Calculated properties

ReIn6O12 (R-3, rhombohedral) was studied in Meep, on r²SCAN with the gap of HSE06, where its 248 nm extinction ratio as a wire-grid polarizer equals 20.0 dB and its wire-grid transmission for the passed polarisation at 248 nm equals 48 %.